{"compound": "LiNi4CoO6", "space_group": "C2/m", "method": "r2SCAN+rVV10", "D_calc [g cm⁻³]": 6.37, "energy above the lowest-energy combination of other phases [meV atom⁻¹]": 37, "E_coh [eV per atom]": 4.98}
{"compound": "Cu₂MgIn₂S₅ (copper magnesium indium sulfide)", "space_group": "Cm", "method": "r²SCAN", "D_calc [g cm⁻³]": 4.18, "energy above the lowest-energy combination of other phases [meV atom⁻¹]": 23, "E_coh [eV per atom]": 3.73}
{"compound": "Li₇BiO₆ (lithium bismuth oxide)", "space_group": "R3", "method": "r²SCAN", "D_calc [g cm⁻³]": 4.306, "mean nearest-neighbour distance [angstrom]": 1.926, "cell parameter a [angstrom]": 5.598, "unit-cell edge length c [angstrom]": 15.07, "⟨d⟩ from the Bi site to its 6 NNs [angstrom]": 2.123}
{"compound": "Pd₂Ni₁₄Si₁₆B", "space_group": "P1", "system": "without spin polarization", "method": "r²SCAN", "D_calc [g cm⁻³]": 6.15, "E_coh [eV per atom]": 5.06, "DOS(E_F) [per eV per atom]": 0.317}